DFT-LDA predicts that a sheet of ScSbSTe2 [R3m] (3 layers) has a cleaving energy of 0.77 J/m2.
DFT-LDA gives a sheet of WSeTe [P-3m1] (4 layers) a cleaving energy of 0.24 J/m2.
PBE+D3(BJ) gives a sheet of Sb4Se3Te3 [Pm] (2 layers) a cleaving energy of 0.55 J/m2.
rev-vdW-DF2 gives a two-dimensional crystal of PbSe [Cmcm] (2 ML) a cleaving energy of 0.45 J/m2.
rev-vdW-DF2 predicts that a sheet of O1-CoO2 [P-3m1] (1 layer) has a cleaving energy of 0.36 J/m2.
MACE-MPA-0 (machine-learned potential) predicts that a two-dimensional crystal of GeBiSbTe4 [R3m] (1 monolayer) (remark: doubtful: it includes the strain energy of another functional's geometry) has a cleaving energy of 0.09 J/m2.
rev-vdW-DF2 gives a sheet of alpha-TiCl3 [R-3] (2 layers) a cleaving energy of 0.24 J/m2.
PBE+D3(BJ) gives a two-dimensional crystal of SnGeSe4 [P2/m] (1 monolayer) a cleaving energy of 0.38 J/m2.
r²SCAN+D3(BJ)-ATM gives a sheet of Sn2S3Se [Cm] (1 layer) a cleaving energy of 0.23 J/m2.
DFT-LDA predicts that a two-dimensional crystal of HfTiSe2Te2 [P2/m] (2 ML) has a cleaving energy of 0.36 J/m2.
PBE+D3 predicts that a two-dimensional crystal of beta-MgCl2 [P-3m1] (2 ML) has a cleaving energy of 0.23 J/m2.
r²SCAN+D3(BJ) gives a two-dimensional crystal of MoSTe [R3m] (2 ML) a cleaving energy of 0.64 J/m2.
PBE+D3(BJ) predicts that a two-dimensional crystal of Hf2TiSnS8 [Cm] (1 monolayer) has a cleaving energy of 0.39 J/m2.
DFT-LDA predicts that a sheet of Al2SeS [R3m] (1 layer) has a cleaving energy of 0.15 J/m2.
PBE+D3(BJ) predicts that a two-dimensional crystal of HfTaSSe3 [Cm] (2 ML) has a cleaving energy of 0.54 J/m2.
DFT-LDA gives a two-dimensional crystal of MoReS4 [C2/m] (2 ML) a cleaving energy of 0.39 J/m2.
PBE+D3(BJ) gives a two-dimensional crystal of ZrTe2 [P-3m1] (1 monolayer) a cleaving energy of 0.56 J/m2.
PBE+D3(BJ) gives a sheet of Ga2TeSe [P-3m1] (3 layers) a cleaving energy of 0.31 J/m2.
PBE+D3(BJ) gives a two-dimensional crystal of BiSbSe2Te [C2/m] (2 ML) a cleaving energy of 0.42 J/m2.
PBE+D3(BJ) predicts that a two-dimensional crystal of CrSiTe3 [R-3] (2 ML) has a cleaving energy of 0.45 J/m2.
SevenNet-l3i5+D3(BJ) (machine-learned potential) gives a two-dimensional crystal of α-PtO2 [P-3m1] (5 ML) a cleaving energy of 0.71 J/m2.
DFT-LDA gives a two-dimensional crystal of BN [P-6m2] (4 ML) a cleaving energy of 0.16 J/m2.
PBE+D3(BJ) gives a two-dimensional crystal of BiSbSeTe2 [C2/m] (1 monolayer) a cleaving energy of 0.44 J/m2.
PBE+D3(BJ) gives a two-dimensional crystal of SrHfTe6 [Amm2] (2 ML) a cleaving energy of 0.52 J/m2.
PET-OMat-S+D3(BJ) (machine-learned potential) gives a sheet of WMoSe4 [C2/m] (1 layer) a cleaving energy of 0.55 J/m2.
rev-vdW-DF2 gives a two-dimensional crystal of LiSbO2 [P4mm] (1 monolayer) a cleaving energy of 0.19 J/m2.
PBE+D3(BJ) gives a two-dimensional crystal of monoclinic InSe (4 ML) a cleaving energy of 0.53 J/m2.
PBE+D3(BJ) predicts that a two-dimensional crystal of InGaS2 [P3m1] (3 ML) has a cleaving energy of 0.30 J/m2.
PET-OMAD-S+D3(BJ) (machine-learned potential) predicts that a sheet of InGaSeTe [P3m1] (3 layers) has a cleaving energy of 0.60 J/m2.
PET-OMat-S+D3(BJ) (machine-learned potential) predicts that a two-dimensional crystal of WMoS2Se2 [Cm] (2 ML) has a cleaving energy of 0.55 J/m2.
DFT-LDA gives a two-dimensional crystal of 1T-TiSSe [P3m1] (1 monolayer) a cleaving energy of 0.30 J/m2.
r²SCAN+D3(BJ) gives a two-dimensional crystal of Nb2W2MoS10 [Cm] (1 monolayer) a cleaving energy of 0.48 J/m2.